First-principles data

zirconium(II) chloride (ZrCl$_{2}$) [#194]
functional: DFT-PBE
unit cell volume: 152.5 Å³
number of formula units Z: 2

Al$_{2}$Ga$_{2}$PAs$_{3}$ [#8]
functional: GFN1-xTB (tight binding)
unit cell volume: 359.4 Å³
number of atoms in the cell: 16
volume per atom: 22.47 Å³

UNiSr$_{2}$O$_{6}$ [#14]
functional: r²SCAN+U
unit cell volume: 272.6 Å³
number of atoms in the cell: 20

Ag$_{3}$Co [#65]
functional: EAM (force field)
unit cell volume (Z = 2): 127.9 Å³

ZnGa2SnN4 [I-42m]
functional: DFT-r2SCAN
unit cell volume: 197.9 Å³
number of atoms in the cell: 16

Zn$_{2}$HgMgSe$_{4}$ [#121]
functional: HSE06+D3
unit cell volume: 388.5 Å³
number of formula units Z: 2
volume per atom: 24.28 Å³

wurtzite MgTe [P63mc]
functional: DFT-HSE06
unit cell volume (4 atoms): 135.3 Å³

AlW$_{3}$Nb$_{2}$ [#166]
functional: DFT-HSE06
unit cell volume (hexagonal axes): 301.8 Å³
number of formula units Z: 3

VLiSe$_{3}$ [#8]
functional: r²SCAN+D3(BJ)-ATM
unit cell volume (Z = 2): 248.8 Å³

In$_{5}$AlNAs$_{5}$ [#6]
functional: DFT-r2SCAN
unit cell volume (Z = 1): 297.3 Å³

Mo$_{3}$V$_{5}$ [#123]
functional: optB86b-vdW
unit cell volume: 111.5 Å³
number of atoms in the cell: 8

WSeTe [#160]
functional: r²SCAN+D3(BJ)
unit cell volume (hexagonal axes, 9 atoms): 205.9 Å³

ZnIn3Sn [P21/c]
functional: DFT-r2SCAN
unit cell volume (20 atoms): 497.2 Å³

WSSe [#156]
functional: DFT (LDA)
unit cell volume (Z = 4): 217.9 Å³

PbCaTe$_{2}$ [#123]
functional: TPSS
unit cell volume (Z = 1): 135.9 Å³

ZnAlInO$_{4}$ [#160]
functional: DFT-PBEsol
unit cell volume (hexagonal axes, 21 atoms): 235.9 Å³